Calculated properties

formula & space group & functional & remark & result \\
\hline
ilmenite-type ZnSiO$_{3}$ & - & HSE06 hybrid DFT & - & unit cell volume (hexagonal axes) 270.1 Å³; number of formula units Z 6 \\
Mg3Zr & Cmmm & PET-OMat-S (machine-learned potential) & - & volume of the unit cell (8 atoms) 179.1 Å³ \\
orthorhombic rubidium cesium gallium fluoride RbCsGaF$_{5}$ & Pmmm, orthorhombic & GGA-PBEsol & - & unit cell volume (Z = 1) 159.3 Å³ \\
Cu5Fe & Cmmm & HSE12s & - & volume of the conventional unit cell 152.2 Å³; number of formula units Z 2; volume per atom 12.69 Å³ \\
monoclinic thallium gold selenide TlAu$_{3}$Se$_{2}$ & C2/m, monoclinic & GGA-PBEsol & - & conventional cell volume 635.3 Å³; number of atoms in the cell 24; volume per atom 26.47 Å³ \\
beta-Ga$_{2}$O$_{3}$ & C2/m, monoclinic & DFT-LDA & - & volume of the conventional unit cell (20 atoms) 207.8 Å³ \\
TaCo3 & P63/mmc & r2SCAN meta-GGA & - & unit-cell volume 95.36 Å³; number of formula units Z 2 \\
tetragonal SrMgAsBr & P4/nmm, tetragonal & MACE-MPA-0 (machine-learned potential) & - & conventional cell volume 227.0 Å³; number of formula units Z 2; volume per atom 28.37 Å³ \\
Al1 Bi4 In4 Sb1 & P1, no. 1 & GGA-PBEsol & - & volume of the conventional unit cell 359.5 Å³; number of atoms in the cell 10 \\
Cd3BeS2Se2 & R3m & PET-OMat-S (machine-learned potential) & - & unit-cell volume (hexagonal axes, Z = 3) 595.0 Å³ \\
monoclinic gallium iridium niobium oxide Ga$_{2}$IrNb$_{3}$O$_{12}$ & P2$_{1}$/c, monoclinic & r2SCAN meta-GGA & - & unit cell volume (36 atoms) 398.2 Å³ \\
tetragonal silver lead fluoride AgPb$_{3}$F$_{8}$ & P4/mbm, tetragonal & HSE06+D3 & - & volume of the unit cell 396.7 Å³; number of atoms in the cell 24; volume per atom 16.53 Å³ \\
V4Ni2P3 & Amm2 & GGA-PBEsol & - & volume of the unit cell 209.6 Å³; number of formula units Z 2 \\
orthorhombic ordered Cs$_{0.5}$K$_{1.5}$S & Ibam, orthorhombic & HSE06 hybrid DFT & - & volume of the unit cell (24 atoms) 887.2 Å³; volume per atom 36.97 Å³ \\
hexagonal IrRhCu$_{6}$ intermetallic & P$\bar{6}$m2, hexagonal & PW91 & - & cell volume (Z = 1) 100.8 Å³ \\
monoclinic iron tin selenide FeSnSe$_{3}$ & P2$_{1}$/m, monoclinic & r²SCAN+rVV10 & - & unit cell volume 243.0 Å³; number of atoms in the cell 10 \\
cubic CaAlAg$_{4}$ intermetallic & F$\bar{4}$3m, cubic & DFT-LDA & - & conventional cell volume 444.9 Å³; number of formula units Z 4; volume per atom 18.54 Å³ \\
monoclinic BaRh$_{2}$Zn intermetallic & C2/m, monoclinic & GGA-PBEsol & doubtful: it relaxed to a cell whose proportions differ from the given one's by over 8% & cell volume V (8 atoms) 183.3 Å³ \\
hexagonal close-packed Y & - & optB86b-vdW & - & conventional cell volume (2 atoms) 63.50 Å³ \\
tetragonal In$_{2}$ScAg$_{2}$Pd intermetallic & I4/mmm, tetragonal & GGA-PBEsol & - & conventional cell volume (24 atoms) 449.5 Å³ \\
rhombohedral ordered BiSe$_{0.5}$S$_{0.5}$ & R3m, rhombohedral & r2SCAN meta-GGA & - & cell volume (hexagonal axes, 12 atoms) 316.0 Å³ \\
Ta2NbN3 & P-6 & PET-OMAD-S (machine-learned potential) & - & cell volume V (6 atoms) 67.67 Å³ \\
trigonal SrSb$_{2}$Te$_{4}$ & P3$_{1}$21, trigonal & r²SCAN+rVV10 & - & conventional cell volume (Z = 3) 795.9 Å³ \\
cubic palladium antimonide PdSb$_{2}$ & Pa$\bar{3}$, cubic & CHGNet 0.3.0 (machine-learned potential) & - & unit cell volume 283.4 Å³; number of atoms in the cell 12; volume per atom 23.61 Å³ \\